{"formula": "GaZn2V2", "sg": "Cmcm, #63", "xc": "r2SCAN", "magnetic moment [μB per formula unit]": 0.00}
{"formula": "InSc4N5", "sg": "R-3m, #166", "xc": "r2SCAN", "total magnetic moment [μB/formula unit]": 0.00}
{"formula": "thallium tetrachloroaurate", "sg": "P-1, #2", "xc": "r2SCAN+rVV10", "total magnetic moment [μB per formula unit]": 0.00}
{"formula": "rutile TiO2", "sg": "P42/mnm", "xc": "r2SCAN+rVV10", "magnetic moment [μB per formula unit]": 0.00}
{"formula": "Ga2Cu", "sg": "Fm-3m, #225", "xc": "r2SCAN", "total spin moment [μB per formula unit]": 0.00}
{"formula": "TiMnLi2F8", "sg": "I-4, #82", "xc": "PBE+U", "remark": "another spin order may be lower", "magnetic moment [μB per formula unit]": 5.00}
{"formula": "NaTi4SiN3", "sg": "Cmcm", "xc": "r2SCAN", "magnetic moment per formula unit [μB]": 0.25}
{"formula": "LaScSi2B2O10", "sg": "Pc", "xc": "HSE06", "total magnetic moment per formula unit [μB]": 0.00}
{"formula": "Ta2CTe2", "sg": "P-3m1, #164", "xc": "r2SCAN", "magnetic moment per formula unit [μB]": 0.00}
{"formula": "Zn2Cu8Mn", "sg": "P-1, #2", "xc": "r2SCAN", "total magnetic moment [μB/formula unit]": 0.00}
{"formula": "SrZn5", "sg": "P6/mmm", "xc": "r2SCAN+rVV10", "total spin moment per formula unit [μB]": 0.00}
{"formula": "Zr7GeMo16O64", "sg": "C2/m", "xc": "rev-vdW-DF2", "net magnetic moment [μB per formula unit]": 0.00}
{"formula": "Al2Be2O5", "sg": "C2/c, #15", "xc": "r2SCAN", "magnetic moment [μB/formula unit]": 0.00}
{"formula": "rubidium hydroxide", "sg": "Cmc21, #36", "xc": "r2SCAN", "net moment per formula unit [μB]": 0.00}
{"formula": "Cu2Nd2Mg", "sg": "P4/mbm, #127", "xc": "PBEsol", "remark": "other calculations of this phase find no net moment", "total spin moment [μB per formula unit]": 7.40}
{"formula": "Co2SrO3", "sg": "Cmmm, #65", "xc": "BEEF-vdW", "remark": "doubtful; another spin order may be lower", "total spin moment per formula unit [μB]": 2.81}